Calculated properties

We ran r2SCAN on ZnMg3Sr2Ge4 in P-4m2 and found that its EFG tensor eigenvalue V_zz for Sr is 2.09 ×10²¹ V/m², its asymmetry parameter η of the Sr EFG tensor is 0.39, its modulus of the strontium nuclear quadrupole coupling e²Qq/h is 15.4 MHz, its highest-frequency Sr NQR line is 2.54 MHz, its EFG tensor eigenvalue V_zz for Zn is -0.14 ×10²¹ V/m² and its asymmetry parameter η of the Zn EFG tensor is 0.00.

We ran r2SCAN on La2OSe2 in Ibam and found that its EFG tensor eigenvalue V_zz for La is 17.0 ×10²¹ V/m², its asymmetry parameter η of the La EFG tensor is 0.81, its modulus of the lanthanum nuclear quadrupole coupling e²Qq/h is 84.8 MHz, its highest-frequency La NQR line is 16.9 MHz, its EFG tensor eigenvalue V_zz for O is 0.38 ×10²¹ V/m² and its asymmetry parameter η of the O EFG tensor is 0.16.

We ran r2SCAN on AgCaAs in Pnma and found that its EFG tensor eigenvalue V_zz for As is 12.7 ×10²¹ V/m², its asymmetry parameter η of the As EFG tensor is 0.46, its modulus of the arsenic nuclear quadrupole coupling e²Qq/h is 95.9 MHz and its highest-frequency As NQR line is 49.6 MHz.